DFT results

According to PBEsol, a substitutional N impurity at the C site in V3AlC2 (space group P63/mmc, No. 194) (1 in 16) has a substitutional energy of -1.22 eV.

According to r2SCAN+rVV10, a substitutional P impurity at the Ge site (site 7 of 9) in Sn4Ge9Si3 (space group P1, No. 1) (1 in 18) (remark: doubtful) has a substitutional energy of 0.25 eV.

At the r2SCAN level, Ge substituting for Sn (site 4 of 4) in Ag9Cu3Sn4 (space group Pm) (1 in 8) shows a substitutional energy of 0.43 eV.

According to rMS-RPBEl, a substitutional Ga impurity at the Co site (6-fold site) in Zr4Co7Ge6 (space group Im-3m, No. 229) (1 in 14) (remark: doubtful: it includes the strain energy of another functional's geometry) has a substitutional energy of 2.23 eV.

According to HSE06, a substitutional Ge impurity at the B site (next to 3 P and 1 Sb) in B3P2Sb (space group Imm2, No. 44) (1 in 27) has a substitutional energy of 2.58 eV.

At the PBEsol level, Sr substituting for Y (site 3 of 3) in LaY5Sb6 (space group C2/m) (1 in 15) shows a substitutional energy of 0.92 eV.

At the LDA level, a substitutional Ni impurity at the Si site in CdI2-type SiS2 (space group P-3m1, No. 164) (1 in 9) (remark: doubtful: it includes the strain energy of another functional's geometry) shows a substitutional energy of 0.64 eV.

According to rev-vdW-DF2, a substitutional Mo impurity at the Ta site (site 2 of 2) in TaIr (space group Pmma, No. 51) (1 in 12) (remark: doubtful: it includes the strain energy of another functional's geometry) has a substitutional energy of 0.46 eV.

At the r2SCAN level, a substitutional Ba impurity at the Sr site in SrTaNO2 (space group I4cm, No. 108) (1 in 8) shows a substitutional energy of 0.37 eV.

According to r2SCAN+rVV10, a substitutional La impurity at the Sr site in Sr-åkermanite (Sr2MgSi2O7) (1 in 8) has a substitutional energy of 1.50 eV.

At the r2SCAN+D4 level, a substitutional Se impurity at the Br site in Zn2PBr (space group P-4m2, No. 115) (1 in 8) shows a substitutional energy of 1.13 eV.

At the PBEsol level, Pt substituting for Mg in MgTa2O6 (space group P42/mnm) (1 in 4) shows a substitutional energy of 6.97 eV.

According to MACE-MPA-0 (machine-learned potential), Br substituting for Cu in LaCuO3 (space group R-3c) (1 in 8) has a substitutional energy of 2.79 eV.

According to PBEsol, a substitutional In impurity at the Sn site in AuSnSb2 (space group I-42d, No. 122) (1 in 8) has a substitutional energy of 0.14 eV.

At the SevenNet-l3i5 (machine-learned potential) level, a substitutional Mg impurity at the vanadium site in LiVSe2 (space group R3m, No. 160) (1 in 7) shows a substitutional energy of -0.44 eV.

According to rev-vdW-DF2, a substitutional Sn impurity at the Ge site in Ac2GeI2 (space group R-3m, No. 166) (1 in 7) has a substitutional energy of 0.34 eV.